DFT results

AcCs2ScTe4 (space group P2/m, No. 10)
functional: r2SCAN+rVV10
field gradient Vzz (Sc): 0.80 ×10²¹ V/m²
field gradient's asymmetry (Sc): 0.60
quadrupole coupling size (Sc): 4.26 MHz
highest NQR line (Sc): 0.879 MHz
field gradient Vzz (Ac): -8.58 ×10²¹ V/m²
field gradient's asymmetry (Ac): 0.94